DFT results

* Zn3BeO4 (No. 31): r2SCAN with HSE06 band edges n-type Fermi-level limit below the conduction band edge -0.89 eV